LiCo₃C (#221) by MS-PBEl (remark: doubtful) -> unit cell volume (Z = 1) 53.72 Å³
Ba2IrNi (R3m) by vdW-DF2 -> conventional cell volume (hexagonal axes, Z = 3) 442.5 Å³
Ca₂ZnWO₆ (#146) by GGA-PBEsol -> unit cell volume (hexagonal axes) 355.8 Å³, number of atoms in the cell 30, volume per atom 11.86 Å³
PbMg3SeTe3 (P3m1) by LDA -> conventional cell volume (8 atoms) 269.1 Å³
TlMn₃AlO₈ (#166) by r2SCAN+rVV10 -> volume of the unit cell (hexagonal axes) 1107 Å³, number of atoms in the cell 78, volume per atom 14.19 Å³
Ti₆Mo₂Mn₁₁ (#187) by r²SCAN -> cell volume 269.6 Å³, number of atoms in the cell 19, volume per atom 14.19 Å³
Ta5NbN6 (Imm2) by PET-MAD-S 1.6 (machine-learned potential) -> unit cell volume (Z = 2) 274.3 Å³, volume per atom 11.43 Å³
BaAt₂ (#164) by r2SCAN+D3(BJ) -> cell volume 165.0 Å³, number of formula units Z 1
cubic Y2O3 (Ia-3) by PBE+D3 -> volume of the conventional unit cell 1190 Å³, number of atoms in the cell 80
orthorhombic distrontium germanide (#62) by r2SCAN+rVV10 -> unit cell volume 397.4 Å³, number of formula units Z 4
KLaHf₂O₆ (#38) by r²SCAN -> cell volume V (Z = 2) 274.7 Å³
Ni3AuSn6 (C2/m) by r²SCAN -> volume of the unit cell (Z = 2) 396.8 Å³
A15 V₃Ge (#223) by GGA-PBEsol -> volume of the conventional unit cell (Z = 2) 104.2 Å³
CoSi (F-43m) by SevenNet-l3i5 (machine-learned potential) -> unit cell volume (Z = 4) 132.9 Å³
Ti₄CuC₂Sb (#187) by vdW-DF-cx -> cell volume (8 atoms) 109.4 Å³
calcium scandium oxide (CaSc₂O₄) (#63) by r²SCAN -> cell volume V 331.2 Å³, number of atoms in the cell 28, volume per atom 11.83 Å³
carborundum (SiC) (#6) by PET-MAD-S 1.6 (machine-learned potential) -> volume of the unit cell 172.7 Å³, number of atoms in the cell 16
TlPbCuBr₄ (#11) by r2SCAN+rVV10 -> unit cell volume 411.9 Å³, number of formula units Z 2
η-AuSn₄ (#68) by r²SCAN -> volume of the conventional unit cell (Z = 4) 509.6 Å³
Ti5Si3 (P63/mcm) by GGA-PBEsol -> unit cell volume (Z = 2) 240.5 Å³
MgZn3O4 (Amm2) by GGA-PBEsol -> volume of the conventional unit cell (16 atoms) 197.4 Å³, volume per atom 12.34 Å³
Zr₂S₂SeTe (#156) by optB88-vdW -> unit cell volume (6 atoms) 153.0 Å³
Ca₂In₂O₅ (#25) by GGA-PBEsol -> volume of the unit cell (Z = 1) 138.5 Å³
corundum-type gallia by PET-MAD-S 1.6 (machine-learned potential) -> unit cell volume (hexagonal axes) 289.9 Å³, number of formula units Z 6, volume per atom 9.662 Å³
RbNpMoO6 (C2/m) by r²SCAN -> cell volume V 610.6 Å³, number of formula units Z 4
Mg₆In₂C (#123) by r²SCAN -> volume of the conventional unit cell (Z = 1) 178.6 Å³
BaCd2AgSi (I4mm) by LDA -> volume of the conventional unit cell 230.7 Å³, number of atoms in the cell 10
NbGeCSi (#156) by PET-OMAD-S (machine-learned potential) -> unit-cell volume 64.48 Å³, number of atoms in the cell 4
AgAlSeS (#9) by r²SCAN -> unit cell volume (16 atoms) 365.3 Å³
HfGeSi₄N₈ (#82) by GGA-PBEsol -> cell volume (28 atoms) 299.7 Å³
Mg₂Ga₂Se₅ (#164) by PET-MAD-S 1.6+D3(BJ) (machine-learned potential) -> unit cell volume 207.6 Å³, number of atoms in the cell 9, volume per atom 23.06 Å³
TiSi₂O₆ (#5) by rigid-ion Morse (force field) -> cell volume (Z = 2) 258.4 Å³